Computed values

C₁₃H₁₄ClN₃O₃Pt (P-1) / r2SCAN+rVV10 / H–O nearest-neighbor distance: 0.97 Å / N–H nearest-neighbor distance: 1.04 Å / H–C nearest-neighbor distance: 1.08 Å / N–C nearest-neighbor distance: 1.30 Å / C–O nearest-neighbor distance: 1.33 Å / nearest-neighbour C–C distance: 1.37 Å